Task: estimate the PBEsol+SOC result for hexagonal Mn1 Ni3 in P63/mmc, #194.
Answer: net magnetic moment 4.92 μB/formula unit

Task: estimate the HSE06 result for orthorhombic Cu3 La1 O12 Ti4 in Immm, #71.
Answer: net magnetic moment 2.0 μB/formula unit

Task: estimate the r²SCAN result for cubic Mo1 O6 Ra2 Sr1 in Fm-3m, #225.
Answer: net magnetic moment 0.00 μB/formula unit

Task: estimate the HISS result for ScMnRhPt in F-43m.
Answer: net magnetic moment 5.01 μB/formula unit

Q: What does r²SCAN give for CsCl-type HfOs?
A: The net magnetic moment is 0.00 μB/formula unit.

Q: What does r²SCAN give for rhombohedral Li4 Np3 S8 Y1 in R-3m, #166?
A: The net magnetic moment is 12.0 μB/formula unit.

Task: estimate the r²SCAN result for tetragonal H2 La1 N1 Ru1 in P4/mmm, #123.
Answer: net magnetic moment 0.00 μB/formula unit

Q: What does GGA-PBEsol give for tetragonal Ga1 Hf4 Ni1 in P4/mcc, #124?
A: The net magnetic moment is 0.00 μB/formula unit.